{"compound": "monoclinic CuNbO3", "space_group": "C2/m", "method": "r2SCAN+rVV10", "total spin moment [μB/formula unit]": 0.00}
{"compound": "rhombohedral GdCuO2", "space_group": "R-3m", "method": "DFT-r2SCAN", "total spin moment [μB/formula unit]": 0.00}